Simulation summary

We ran DFT (r2SCAN) on Ta₂Zn₂CuO₈ (C2/c) and found that its unit cell volume is 581.4 Å³ and its number of formula units Z is 4.
When Co₂FeSb (I4/mmm) is calculated with CHGNet 0.3.0 (machine-learned potential), the unit cell volume is 107.0 Å³ and the number of atoms in the cell is 8.
When W5MoN6 (P3m1) is calculated with MACE-MPA-0 (machine-learned potential), the unit cell volume (Z = 1) is 142.2 Å³.
When L12 Cu3Au (Pm-3m) is calculated with DFT (r2SCAN), the unit cell volume is 52.08 Å³ and the number of formula units Z is 1.
We ran HSEsol on In₂Zn₁₃Mg₁₃Te₁₄Se₁₄ (R3) and found that its unit cell volume (hexagonal axes) is 4632 Å³ and its number of formula units Z is 3.
When ferroelectric orthorhombic hafnium dioxide is calculated with WC, the unit cell volume is 131.8 Å³, the number of atoms in the cell is 12 and the volume per atom is 10.98 Å³.
When Ru₄Fe₃Sc₈ (Pm3̄m) is calculated with DFT (PBEsol), the unit cell volume (Z = 1) is 245.4 Å³.
We ran DFT (PBEsol) on Rh₂Th (Fd3̄m) and found that its unit cell volume is 430.6 Å³ and its number of atoms in the cell is 24.
When SnAu₅ (C2) is calculated with DFT (r2SCAN), the unit cell volume (12 atoms) is 220.7 Å³.
When K3TaSe3S (Cm) is calculated with N12, the unit cell volume is 521.4 Å³ and the number of atoms in the cell is 16.
When Zn₃BeTe₄ (Cc) is calculated with DFT (PBE), the unit cell volume (Z = 4) is 880.8 Å³.
When Al₂B₂N₃As (P6̄m2) is calculated with rev-vdW-DF2, the unit cell volume is 126.8 Å³ and the number of formula units Z is 1.
We ran DFT (PBEsol) on ScZnIn2 (P4/mmm) and found that its unit cell volume is 78.88 Å³ and its number of atoms in the cell is 4.
When NbTi₂Te₂ (I4/mmm) is calculated with HSE06+D3(BJ), the unit cell volume (10 atoms) is 196.6 Å³ and the volume per atom is 19.66 Å³.
When PtAg (Pmmn) is calculated with AM05, the unit cell volume (Z = 2) is 62.67 Å³.
When CdKCO₃Cl (P6̄m2) is calculated with SevenNet-l3i5+D3(BJ) (machine-learned potential), the unit cell volume is 116.2 Å³ and the number of formula units Z is 1.
When LaHf2N3 (P-3m1) is calculated with DFT (r2SCAN), the unit cell volume (Z = 1) is 80.46 Å³.
We ran r2SCAN+rVV10 on Ge3TeSe8 (R-3m) and found that its unit cell volume (hexagonal axes, 36 atoms) is 867.8 Å³.
We ran DFT (r2SCAN) on AuPd₂Th₂ (P4/mbm) and found that its unit cell volume is 230.2 Å³ and its number of atoms in the cell is 10.
We ran PET-OMAD-S (machine-learned potential) on AlGaAs₂ (P4̄m2) and found that its unit cell volume is 182.6 Å³ and its number of atoms in the cell is 8.
We ran SCAN on PtCs₂H₆ (Fm3̄m) and found that its unit cell volume (36 atoms) is 709.2 Å³.
When InAuSe₂ (P1) is calculated with DFT (PBEsol), the unit cell volume (Z = 2) is 205.4 Å³.
We ran DFT (PBEsol) on RuZrPb₂O₆ (R3m) and found that its unit cell volume (hexagonal axes) is 395.2 Å³ and its number of formula units Z is 3.
We ran HSE06+D3 on InTe (P-3m1) and found that its unit cell volume is 144.7 Å³ and its number of atoms in the cell is 4.